Computed values

With DFT (r2SCAN), we obtain for ScMgNiRh (F-43m, no. 216) an interband contribution to ε2 at 3 eV of 9.9 and an interband contribution to ε2 at 5 eV of 8.3.
With DFT (r2SCAN), we obtain for PdAg₂Au₆ (C2/m, no. 12) a real permittivity ε′ at 633 nm of -8.9 and an absorptive part ε2 of the complex permittivity for 633 nm light of 11.
With DFT (r2SCAN), we obtain for FePd15Sn4 (P4/mmm) a Fe 3d orbital occupancy per atom of 6.3, a DOS-weighted average of E − EF over occupied Fe 3d states of -4.17 eV, a Pd 4d orbital occupancy per atom of 9.4, a DOS-weighted average of E − EF over occupied Pd 4d states of -2.78 eV, a Sn 5s orbital occupancy per atom of 1.4 and a DOS-weighted average of E − EF over occupied Sn 5s states of -7.60 eV.
With DFT (r2SCAN), we obtain for yttrium nickel borocarbide (I4/mmm, no. 139) a N(E) within ~0.4 eV of EF of 0.415 states/eV per atom.
With Boltzmann equation in PET-MAD, on a structure that the potential relaxed and DFT didn't, we obtain for sodium wolframate (Fd-3m, no. 227) (temperature: 300) an off-diagonal share of the lattice thermal conductivity at 300 K in an MLIP-based BTE calculation of 11.86 %, a Γ_4ph/Γ_total of heat-carrying modes (300 K, BTE, ML potential) of 11.7 %, a MFP below which phonons contribute 50% of κ_lat at 300 K (ML potential, BTE) of 14.8 nm, a lattice thermal conductivity along the a axis at 300 K from the Boltzmann transport equation with a machine learning interatomic potential of 2.59 W/m-K, a κph,b (300 K, MLIP + BTE) of 2.59 W/m-K and a lattice contribution to the c-axis thermal conductivity at 300 K from Boltzmann transport theory with a machine learning potential (MLP) of 2.59 W/m-K.
Calculations on Ba₂PrRuO₆ (C2/m, no. 12) with DFT (r2SCAN) yield a maximum phonon frequency of 757 1/cm, a mean phonon frequency of 277 1/cm, a Debye temperature from the mean lattice vibrational frequency of 531 K, an E_ZPE of 51.5 meV/atom and a gravimetric heat capacity at constant volume (298 K) of 0.340 J/g·K.
With r2SCAN+SOC, we obtain for C₁₀H₆O₂S₂ (P2₁/c, no. 14) a r2SCAN gap with SOC of 2.09 eV.
Calculations on Pb₄Cu₂Se₃S₂ (C2/m, no. 12) (no spin) with DFT (r2SCAN) yield a computed band gap of 0.27 eV.
With DFT (r2SCAN), we obtain for MnAu₄Ag (P4/mmm, no. 123) (remark: not the ground state) a N(E) within ~0.2 eV of EF of 0.306 states/eV per atom, a spin polarization near the Fermi level of -13.77 % and a largest on-site spin moment of 4.341 μ_B.
With rVV10, we obtain for NbMoSe3Te (P3m1) a lowest Γ-point phonon frequency excluding acoustic modes (imaginary reported as negative) of 21.40 1/cm.
Calculations on Zr₃SbSe₈ (R-3m, no. 166) with r2SCAN+rVV10 yield a bare plasma frequency ωpl of 1.78 eV, a root mean square (RMS) electron velocity on the Fermi surface of 4.26 ×10⁵ m/s, a bulk resistivity × electron mean free path of 68.1 ×10⁻¹⁶ Ω m², a lowest plasma frequency ωp of 0.45 eV, a Drude plasma energy (maximum over directions) of 2.16 eV and a resistivity–mean free path product along the best axis of 46.5 ×10⁻¹⁶ Ω m².
Calculations on KZn₂I₅ (C2, no. 5) with DFT (PBEsol) yield an average volume per atom of 39.4 Å³ per atom.
With DFT (r2SCAN), we obtain for CuBS2 (I-42d) an average volume per atom of 14.1 Å³ per atom.
With DFT (r2SCAN), we obtain for TiV₂S₄ (C2/m, no. 12) a formation energy per atom of -1.40 eV/atom.
With r2SCAN+rVV10, we obtain for TaSeS (P-3m1) an average volume per atom of 20.9 Å³ per atom.
Calculations on antisite O on the Cl sublattice in neodymium oxide chloride (P4/nmm, no. 129) with DD-RSH-CAM (remark: 4f levels left out) yield an E(1−/0) - E_VBM of 3.51 eV and an E_CBM - E(1−/0) of 3.73 eV.
Calculations on stillwellite-type LBGO (P3₁, no. 144) with hybrid DFT (HSE06) yield a computed min. direct gap of 6.10 eV and a computed electronic band gap Eg with SOC included of 6.09 eV.
Calculations on NiIn10S10 (Pbam) with DFT (r2SCAN) yield a Bader volume averaged over Ni sites of 16.8 Å3, a Bader volume averaged over In sites of 20.6 Å3 and a Bader volume averaged over S sites of 27.6 Å3.
With hybrid DFT (HSE06), we obtain for Zn at the Ga position complexed with C at the Ga position in gallium mononitride a spin magnetic moment in the +1 charge state of 1 μ_B and a spin magnetic moment in the 0 charge state of 0 μ_B.
Calculations on Ba₂Cu₅Zn₅ (Pmmm, no. 47) with DFT (r2SCAN) yield an interband contribution to ε2 at 3 eV of 7.6 and an interband contribution to ε2 at 5 eV of 4.2.
With DFT (PBEsol), we obtain for ZnInGeAs₃ (Cm, no. 8) (-1.5% biaxial strain in the (001) plane) an average volume per atom of 23.9 Å³ per atom.
With r2SCAN+rVV10, we obtain for Fd-3m YIr₂(110)/P2₁/c barium orthotitanate (10-1) (remark: this method failed a lab check: work of separation) a work of separation (WoS) of 1.68 J m-2.
Calculations on the interface of β-Ga₂O₃ with β-(Al₀.₇₅Ga₀.₂₅)₂O₃ on a (−201) β-Al₀.₇₅Ga₁.₂₅O₃ substrate with a dielectric-dependent hybrid+SOC (remark: this method failed a lab check: barrier for holes) yield a valence band offset of β-Ga2O3 with respect to β-(Al0.75Ga0.25)2O3 of 0.398 eV.
With r2SCAN+U+rVV10, we obtain for K₂CuBr₂Cl₂ (Fmmm, no. 69) a Bader volume averaged over K sites of 20.8 Å3, a Bader volume averaged over Cu sites of 16.2 Å3, a Bader volume averaged over Br sites of 40.0 Å3 and a Bader volume averaged over Cl sites of 32.1 Å3.
With r2SCAN+U, we obtain for AgWO₄ (P-1, no. 2) a largest local moment of 0.41 μ_B, a Js of 0.00 T and an energy change from FM to the most stable non-FM ordering of -45 meV per magnetic atom.
Calculations on mullite-type YMn₂O₅ with r2SCAN+U shifted to the HSE06 gap yield a refractive index n (λ → ∞) of 2.25, a high-frequency dielectric constant of 5.08, a refractive index at a wavelength of 589 nm of 2.35, a Δn (long-wavelength limit) of 0.169, a birefringence Δn at 589 nm of 0.183 and an Abbe number of 17.
Calculations on Ibam Ba₂ZnSb₂(010)/Pbca hafnium oxide (010) with r2SCAN+rVV10 yield a work of separation (WoS) of 1.15 J m-2, a d_min (film–substrate) of 2.54 angstrom and an interfacial dipole shift of -1.10 eV.
With DFT (r2SCAN), we obtain for La₂Fe₂P₂N (C2/m, no. 12) a N(EF) of 0.46 per eV per atom.
With DFT (r2SCAN), we obtain for ordered K₁.₅Rb₁.₅H₂F (C2, no. 5) a calculated density of 2.487 g cm⁻³, a mean NN distance of 2.759 angstrom, an a-axis lattice constant of 6.972 angstrom, a b of 12.13 angstrom, a lattice parameter c of 6.968 angstrom and an angle β between the conventional lattice vectors a and c of 109.7 deg.
Calculations on GaNbWO6 (Pbcn) with DFT (r2SCAN) yield a formation energy per atom of -2.31 eV/atom.
Calculations on n-type carriers in CuNbF₆ (Fm-3m, no. 225) with HSE06+SOC (remark: The electrons are so heavy that they may hop rather than move in bands, which the calculation assumes) yield a peak thermoelectric power factor per relaxation time at 300 K of 8.5 ×10¹⁰ W/(m K² s), a peak thermoelectric power factor per relaxation time at 600 K of 5.7 ×10¹⁰ W/(m K² s) and a peak thermoelectric power factor per relaxation time at 900 K of 4.1 ×10¹⁰ W/(m K² s).
Calculations on n-type carriers in ordered Sr₀.₇₅Ca₀.₂₅F₂ (I4/mmm, no. 139) with r2SCAN+SOC yield a Seebeck coefficient at 300 K and a carrier concentration of 1e+18 cm⁻³ of -416 μV K⁻¹, a Seebeck coefficient at 300 K and a carrier concentration of 1e+19 cm⁻³ of -224 μV K⁻¹ and a Seebeck coefficient at 300 K and a carrier concentration of 1e+20 cm⁻³ of -74 μV K⁻¹.